Computed values

1. rhombohedral AlInN2 (space group R3m, no. 160), in the unit cell of GaAlN2: PBE+D2 calculated band-gap energy 0.81 eV; vs experiment: Al0.5In0.5N (alloy, wurtzite, P63mc): optical gap = 2.56 eV (film, sputtered on sapphire, degenerate n-type 10^20-10^21 cm-3, Burstein-Moss shifted)
2. trigonal AlGa3P4 (space group P3m1, no. 156): GW (G₀W₀@PBE) calculated band-gap energy 2.11 eV
3. (001) CrB-type PbBa surface, 14.4 Å thick film: DFT-PBEsol calculated band-gap energy 0.00 eV
4. cubic ZnO (space group F-43m, no. 216): DFT (LDA) calculated band-gap energy 0.70 eV; vs experiment: band gap = 3.27 eV (zinc blende)
5. triclinic MoV2O8 (space group P1, no. 1): DD-r2SCANH with spin-orbit coupling calculated band-gap energy 4.77 eV
6. orthorhombic PdSiS3 (space group Pmma, no. 51): HSE06+D3 calculated band-gap energy 2.03 eV
7. SnSiO4 (space group Cmmm), (010) surface, 9.8 Å film: DFT (r2SCAN) calculated band-gap energy 2.03 eV
8. zinc-blende InP, (001) in-plane biaxial strain of -1.5%: PBE0@PBE calculated band-gap energy 2.00 eV; vs experiment: unstrained InP (sphalerite, F-43m): band gap = 1.35 eV (at Γ)